DFT results

[Boltzmann transport at a constant relaxation time (r2SCAN's bands fitted to HSE06's, with spin-orbit coupling)] LaGaOSe2 (space group Pca2_1, #29), temperature: 900, bands: hse06, doping: 19: thermoelectric power from the band structure alone for 10¹⁹ electrons/cm³ at 900 K = -444 μV K⁻¹, electron conductivity effective mass at 900 K and a carrier concentration of 10¹⁹ cm⁻³ = 1.63 mₑ, N_v*K* for 10¹⁹ electrons/cm³ at T = 900 K = 0.5, (S²σ)_max for electron doping (CRTA, τ = 10 fs, T = 900 K) = 13.5 μW/(cm K²), peak thermoelectric power factor (PF) for electrons along the most favorable axis at 900 K with a constant relaxation time of 10 fs = 19.5 μW/(cm K²), ratio of the maximum n-type power factor along the best axis to the worst-axis power factor at the same carrier concentration and 900 K = 7.7